| Crystal | Symmetry | Case | Functional | Remark | Result |
|---|---|---|---|---|---|
| Sn₄FeMg | I4/mcm | - | r²SCAN with spin–orbit coupling | - | magnetocrystalline anisotropy constant 0.69 MJ/m³; magnetic anisotropy energy (MAE) 0.57 meV per magnetic atom |
| In₂CuCe | Cmcm | in the unit cell of CePdIn₂ | PBEsol | - | spin polarization around the Fermi energy 80.35 %; largest on-site spin moment 0.712 μB |
| NiFe₃ | Immm | P = 8 GPa | PET-OMat-S (machine-learned potential) | doubtful: it relaxed to a cell whose proportions differ from the given one's by over 8% | volume 10.2 Å3/atom |
| In₄Pt₃RhSr₂ | P4̄m2 | - | r2SCAN | - | optical absorption per unit volume of a small spherical particle in water between 400 and 700 nm 27 μm²/μm³; optical absorption per unit volume of a small spherical particle in water between 700 and 1350 nm 5.1 μm²/μm³ |
| cubic Ge (100) with a cubic CaSe (100) overlayer, lattice match 4 | - | - | r²SCAN+rVV10 | - | work of separation 0.602 J/m2; shortest interfacial contact distance 2.61 Å; interface dipole potential -1.31 eV |
| OsCs₃Cl₇ | P4/mbm | - | r²SCAN+rVV10 | - | largest sphere-integrated spin magnetic moment 1.20 μB; relative energy of the lowest-lying non-altermagnetic spin structure (lowest altermagnet taken as zero) -4.8 meV per magnetic atom |
| PdTeS | C2/m | - | r2SCAN | - | single-crystal elastic constant C44 20.8 GPa; single-crystal elastic constant C55 16.5 GPa; single-crystal elastic constant C66 37.0 GPa; single-crystal elastic constant C15 11.1 GPa; single-crystal elastic constant C25 7.5 GPa; single-crystal elastic constant C35 4.4 GPa |
| Ir₅NbTi₂ | Pbam | - | r2SCAN | - | reflectance (λ = 450 nm) 60 %; reflectance (λ = 550 nm) 57 %; reflectance (λ = 633 nm) 57 %; reflectance (λ = 650 nm) 58 % |